With SCAN, we obtain for rock-salt niobium carbide (space group Fm-3m) a cell volume of 91.05 Å³ and a number of atoms in the cell of 8. Calculations on BeZnGe2As4 (space group I-42m) with HSE06 hybrid DFT yield a volume of the conventional unit cell (16 atoms) of 337.8 Å³.